CsYCdSe3 (Cmcm), element: Cs
functional: PBEsol, harmonic
ω_upper/ω_lower for the first phonon band gap (PBEsol, 1 if none): 1
PBEsol zero-point energy: 20.9 meV atom⁻¹
S_vib (298 K, PBEsol): 266.4 J/(mol K)
PBEsol cesium phonon band center: 49 1/cm
PBEsol average force constant of cesium: 21 N/m
Cs RMS thermal displacement per Cartesian direction at 0 K from PBEsol: 0.0537 Å

La4O2N2Se (R3m)
functional: PBEsol, harmonic
ω_upper/ω_lower for the first phonon band gap (PBEsol, 1 if none): 1.05
PBEsol zero-point energy: 40.6 meV atom⁻¹
S_vib (298 K, PBEsol): 266.4 J/(mol K)

gruzdevite (Cu6Hg3Sb4S12)
functional: harmonic phonons in HSE06 (as a correction to r2SCAN's)
S_vib (298 K, HSE06): 912 J/(mol K)
heat capacity at 298 K in the harmonic approximation (HSE06): 578 J/(mol K)
HSE06 frequency of the lowest cell-doubling zone-boundary mode (imaginary modes shown as negative): 28 1/cm
ω_upper/ω_lower of the lowest phonon gap (HSE06, 1 if none): 1.46
highest zone-centre mode wavenumber from HSE06 neglecting LO/TO splitting: 358 1/cm
frequency of the most unstable phonon mode in HSE06 (negative, or 0 if all modes are stable): 0 1/cm

LiSbTe2 (R-3m), temperature: 300
functional: self-consistent phonons (a learned potential corrected by PBEsol, on DFT's structure as the potential relaxed it when warm)
SCPH phonon free energy at 300 K using a machine-learned potential corrected to PBEsol: -56.6 meV atom⁻¹
vibrational entropy at 300 K (SCPH, PBEsol-corrected ML potential): 174.8 J/(mol K)
temperature above which SCPH gives no imaginary phonon modes (PBEsol-corrected potential): 0.0 K